sodium fluoride (100)/germanium(100) heterojunction; r2SCAN+rVV10 with HSE06 band edges; valence offset (film less substrate) -5.26 eV; conduction offset (film less substrate) 2.90 eV
Ba2Rh intermetallic (P63mc); PET-OMat-S (machine-learned potential); lowest optical phonon at the zone centre (negative if imaginary) -25.05 cm⁻¹
Mg4Ir2B3 (magnesium iridium boride) (C2/m); r²SCAN; volume 14.2 Å³ per atom
CsRbSnTe3 (P-1); HSE06; theoretical least direct gap 1.91 eV; theoretical band gap with spin-orbit coupling 1.61 eV; theoretical least direct gap with spin-orbit coupling 1.82 eV
CsCl-type TiOs, n-type carriers; HSE06 with spin–orbit coupling; Seebeck coefficient at 900 K (doping 1e+18 per cm³) 1 μV/K; Seebeck coefficient at 900 K (doping 1e+19 per cm³) 1 μV/K; Seebeck coefficient at 900 K (doping 1e+20 per cm³) 0 μV/K; Seebeck coefficient at 900 K (doping 1e+21 per cm³) -3 μV/K
LaAgW2O8 (silver lanthanum tungstate) (P-1); r²SCAN; field gradient Vzz (Ag) 13.5 ×10²¹ V/m²; field gradient's asymmetry (Ag) 0.82; field gradient Vzz (La) 18.4 ×10²¹ V/m²; field gradient's asymmetry (La) 0.51; quadrupole coupling size (La) 91.7 MHz; highest NQR line (La) 19.1 MHz
tungsten disilicide (101)/zinc orthostannate (100) [spinel (110)]; r2SCAN+rVV10; shortest distance across 1.63 Å; interface dipole -1.16 eV
tantalum phosphide (001)/triclinic HZO(001) [baddeleyite (001)]; r2SCAN+rVV10; shortest distance across 1.98 Å
ZnSnP2 (zinc tin phosphide) (P-4m2); r²SCAN; static dielectric constant 12.9 [measured: ZnSnP2 (sphalerite, F-43m): static permittivity 10.8]
In2SbP (I-42d); HSE06 with spin–orbit coupling; undoped conductivity over relaxation time (a, 600 K) 0.0029 ×10¹⁸ per Ω m s; undoped conductivity over relaxation time (a, 900 K) 0.053 ×10¹⁸ per Ω m s; undoped conductivity over relaxation time (c, 600 K) 0.0032 ×10¹⁸ per Ω m s; undoped conductivity over relaxation time (c, 900 K) 0.057 ×10¹⁸ per Ω m s
Ti8GeSi7 (P-1); r²SCAN; theoretical band gap 0.00 eV
VWO4 (vanadium tungsten oxide) (Pmc21); PBEsol; formation energy -2.12 eV per atom